MgCdO2 [Pmmn]
functional: DFT (PBEsol)
volume of the conventional unit cell (8 atoms): 90.26 Å³
volume per atom: 11.28 Å³

Pr4Zn2P2O5 [R-3m]
functional: DFT (r2SCAN)
unit cell volume (hexagonal axes, 78 atoms): 1347 Å³

C12H8AgN5O3 [C2]
functional: r2SCAN+D3(BJ)
cell volume V: 618.0 Å³
number of atoms in the cell: 58

dicalcium silicate (Ca2SiO4) [R-3]
functional: DFT (r2SCAN)
cell volume (hexagonal axes, Z = 18): 1793 Å³
volume per atom: 14.23 Å³

Ca3 Ge1 N1 [Pm-3m]
functional: DFT (r2SCAN)
cell volume: 109.9 Å³
number of atoms in the cell: 5
volume per atom: 21.99 Å³

SrMnSbAs [Pnma]
functional: DFT (r2SCAN)
conventional cell volume: 413.4 Å³
number of formula units Z: 4
volume per atom: 25.84 Å³

LuFe6Ga6 [Immm]
functional: DFT (r2SCAN)
volume of the unit cell (26 atoms): 364.3 Å³

Ca2PtO4 [Cmmm]
functional: hybrid DFT (HSE06)
unit-cell volume: 202.3 Å³
number of formula units Z: 2